{"formula": "S3Se3TiZr2", "case": "Sc replacing Zr (next to 3 S and 3 Se) in a sheet, 1 in every 6 substituted", "xc": "TM", "remark": "doubtful", "work function [eV]": 6.23}
{"formula": "Ba2AlPuS5", "sg": "Cmc21", "xc": "r²SCAN+rVV10", "electron mass (along a) [m_e]": 3.9, "electron mass (along c) [m_e]": 35}
{"formula": "trigonal As2HgO6", "sg": "P-31m", "xc": "r2SCAN meta-GGA", "bulk over shear modulus": 3.27, "longitudinal sound speed [km/s]": 5.37, "transverse sound speed [km/s]": 2.50, "mean sound speed [km/s]": 2.82, "Debye temperature [K]": 372, "minimum lattice thermal conductivity [W/(m K)]": 1.1}
{"formula": "Pb3GeBr8", "sg": "R-3m", "xc": "r²SCAN+rVV10", "energy above hull [meV/atom]": 49, "cohesive energy [eV/atom]": 2.98, "density [g/cm³]": 5.50, "formation energy with spin-orbit coupling [eV/atom]": -0.812}
{"formula": "hexagonal CaGeMg", "sg": "P-62m", "case": "conduction electrons", "xc": "r²SCAN with spin–orbit coupling", "remark": "The undoped crystal's own electrons and holes change the coefficient by 10 μV/K or more up to 10¹⁸ per cm³ at 300 K, up to 10¹⁹ at 600 K and up to 10¹⁹ at 900 K, and the second set's often at heavier doping and lower temperature too. Those values hang on the gap, and on giving electrons and holes the same relaxation time. r2SCAN usually makes a gap too narrow. HSE06 gives these bands a gap of 0.24 eV", "Seebeck coefficient at 300 K (doping 1e+18 per cm³) [μV/K]": -162, "Seebeck coefficient at 300 K (doping 1e+19 per cm³) [μV/K]": -104, "Seebeck coefficient at 300 K (doping 1e+20 per cm³) [μV/K]": -65}
{"formula": "monoclinic AuO9V3", "sg": "C2/c", "xc": "HSE06 hybrid DFT", "calculated least direct gap [eV]": 2.99, "calculated band gap with spin-orbit coupling [eV]": 2.83, "calculated least direct gap with spin-orbit coupling [eV]": 2.89}
{"formula": "hexagonal GeMn3(20-21) surface", "sg": "P63/mmc", "xc": "r2SCAN meta-GGA", "surface energy [J/m²]": 1.32}
{"formula": "cubic ordered Mg0.75Zn0.25S", "sg": "P-43m", "case": "Al replacing Mg, under the most favorable growth conditions for the defect", "xc": "r²SCAN with HSE06 band edges", "formation energy with Fermi level at valence band top (charge +1) [eV]": -2.67, "formation energy with Fermi level at valence band top (charge 0) [eV]": 1.35, "formation energy with Fermi level at valence band top (charge -1) [eV]": 5.64}
{"formula": "tetragonal CHgNiRh2", "sg": "P4/mmm", "xc": "rev-vdW-DF2", "formation energy [eV per atom]": 0.07}
{"formula": "MgCd3Te4", "sg": "Amm2", "case": "Te vacancy, site 2b at 0.5 0 0.62, in the growth that favours it most", "xc": "r²SCAN+rVV10 with HSE06 band edges", "remark": "further charges may be stable", "formation energy with Fermi level in mid gap [eV]": 1.83}
{"formula": "titanium dioxide (110) (P42/mnm) grown on SrGa2Te4(010) (Cccm)", "xc": "r²SCAN+rVV10", "work of separation [J/m²]": 0.43, "shortest distance across [Å]": 2.49, "interface dipole [eV]": 0.95}
{"formula": "C14H16CuF6N8O6S2", "sg": "P-1", "xc": "r²SCAN+rVV10", "formation energy [eV per atom]": -0.50}
{"formula": "tetragonal BaCoSn", "sg": "P4/nmm", "xc": "r²SCAN+rVV10", "formation energy [eV per atom]": -0.28}
{"formula": "KAg3Zn2", "sg": "Cmcm", "xc": "Meep, on r²SCAN", "wire-grid extinction ratio at 193 nm [dB]": 3.2, "wire-grid transmittance at 193 nm [%]": 16}
{"formula": "monoclinic Ag2CdSSnTe3", "sg": "Cm", "xc": "HSE06 hybrid DFT", "lattice thermal conductivity in its best direction at 300 K by the Boltzmann equation in HSE06 [W/(m K)]": 1.34, "rise in the lattice thermal conductivity in HSE06 at 300 K with one isotope of each element [%]": 0.52}
{"formula": "P63/mmc Ti3Al(10-10) on P42/mnm FeF2(101)", "xc": "r²SCAN+rVV10 with HSE06 band edges", "remark": "this method failed a lab check: a barrier's change between two metals on one substrate", "electron barrier [eV]": 2.09, "hole barrier [eV]": 1.62}